formula  space group  functional  remark  result
TaMoN2  P-3m1, trigonal  PET-OMat-S (machine-learned potential)  -  cell volume 41.85 Å³; number of formula units Z 1
Fe2Au5Si  Pbam  PBEsol  not the ground state  cell volume (16 atoms) 247.5 Å³
V6AlSn  Pm-3  r2SCAN  -  cell volume (Z = 1) 120.6 Å³
FeCoNi  Imm2, orthorhombic  EAM (force field)  -  cell volume 67.19 Å³; number of atoms in the cell 6
Sb8Se3  R-3m  rev-vdW-DF2  -  cell volume (hexagonal axes, 33 atoms) 969.9 Å³; volume per atom 29.39 Å³
LaFePdSb2  P21/m  r2SCAN  -  cell volume 223.0 Å³; number of formula units Z 2; volume per atom 22.30 Å³
InN  -  GFN1-xTB (tight binding)  -  cell volume 69.66 Å³; number of atoms in the cell 4
Nb4Ru4CN3  Amm2, orthorhombic  r2SCAN  -  cell volume 288.8 Å³; number of atoms in the cell 24
Ga2SeTe2  Cm, monoclinic  PET-OMat-S (machine-learned potential)  -  cell volume 311.9 Å³; number of formula units Z 2; volume per atom 31.19 Å³
BaEu4Cd  P4/mmm, tetragonal  PET-OMat-S (machine-learned potential)  -  cell volume (6 atoms) 256.5 Å³
CsCuBr3  C222_1, orthorhombic  r2SCAN+U+rVV10  -  cell volume 1198 Å³; number of atoms in the cell 40
BaSrHfTiO6  F-43m, cubic  r2SCAN  -  cell volume 530.8 Å³; number of formula units Z 4
B2 FeSi  -  HSE06  -  cell volume (Z = 1) 19.92 Å³; volume per atom 9.958 Å³
LiSr2CBr  P4/mmm, tetragonal  PET-OMAD-S (machine-learned potential)  -  cell volume 119.7 Å³; number of atoms in the cell 5; volume per atom 23.95 Å³
Rb2CdSnTe4  I-42m, tetragonal  PET-OMAD-S (machine-learned potential)  -  cell volume (Z = 2) 562.7 Å³
KEuI3  Cmcm  r2SCAN+rVV10  -  cell volume (Z = 4) 834.0 Å³
Zn2STe  P-4m2  PET-OMat-S (machine-learned potential)  -  cell volume 98.73 Å³; number of atoms in the cell 4
Cd2Sn2HgTe5  P-1, triclinic  r2SCAN  -  cell volume (Z = 1) 296.2 Å³
YGa6As7  R3m, rhombohedral  PET-OMat-S+D3(BJ) (machine-learned potential)  -  cell volume (hexagonal axes, Z = 3) 1017 Å³
Y8GeTe3S3  R-3m, rhombohedral  r2SCAN+rVV10  -  cell volume (hexagonal axes, Z = 3) 1177 Å³; volume per atom 26.15 Å³
SnSe  I4/m, tetragonal  r2SCAN  -  cell volume (16 atoms) 547.7 Å³; volume per atom 34.23 Å³
Sr4Cu3ScO8  P4/mnc  r2SCAN  -  cell volume (Z = 2) 459.5 Å³
Al2In3P4Sb  R3m, rhombohedral  HSE06  -  cell volume (hexagonal axes) 754.2 Å³; number of atoms in the cell 30
Hf2ZrPd4As4  Pm, monoclinic  r2SCAN  -  cell volume (11 atoms) 198.4 Å³; volume per atom 18.04 Å³